First-principles data

Within DFT (r2SCAN), the lithium tungsten arsenide Li$_6$WAs$_4$ (space group P6$_3$mc) is found to have a mean Bader atomic volume of lithium of 4.0 Å3, a mean Bader atomic volume of tungsten of 19.2 Å3 and a mean Bader atomic volume of arsenic of 42.0 Å3.
Within r2SCAN+rVV10, C$_2$H$_8$AsNO$_6$ (space group P2$_1$/c) is found to have a mean Bader atomic volume of carbon of 6.7 Å3, a mean Bader atomic volume of hydrogen of 2.8 Å3, a mean Bader atomic volume of arsenic of 8.0 Å3, a mean Bader atomic volume of oxygen of 16.9 Å3 and a mean Bader atomic volume of nitrogen of 12.4 Å3.
intermetallic Ba$_3$RhCu (space group P2$_1$/m) was studied in DFT (r2SCAN), where its mean Bader atomic volume of barium equals 37.4 Å3, its mean Bader atomic volume of rhodium equals 37.6 Å3 and its mean Bader atomic volume of copper equals 35.1 Å3.
intermetallic Y$_2$Mg$_2$Cu$_3$ (space group C2/m) was studied in DFT (r2SCAN), where its mean Bader atomic volume of yttrium equals 20.8 Å3, its mean Bader atomic volume of magnesium equals 7.7 Å3 and its mean Bader atomic volume of copper equals 28.3 Å3.